{"compound": "Cu(001) on a Li3PO4(110) substrate", "method": "r2SCAN+rVV10", "remark": "this method failed a lab check: a work of adhesion's change between two substrates", "work of separation W_sep [J/m2]": 0.550, "effective work of adhesion min(W_sep, 2γ_metal) [J/m2]": 0.555, "Young–Dupré contact angle [°]": 137}
{"compound": "ZnAuPtTi", "space_group": "F-43m, cubic", "method": "r2SCAN", "ΔHf [eV atom⁻¹]": -0.58}
{"compound": "ZnBeTe2", "space_group": "Pmn21", "method": "r2SCAN+rVV10", "1D u_rms(Zn) at 0 K [angstrom]": 0.048, "1D u_rms(Be) at 0 K [angstrom]": 0.071, "1D u_rms(Te) at 0 K [angstrom]": 0.038}
{"compound": "lithium niobite (NbLiO2)", "system": "Cu_Nb center, site fraction 1/8", "method": "rev-vdW-DF2", "remark": "doubtful: it includes the strain energy of another functional's geometry", "substitution energy E_sub [eV]": 4.83}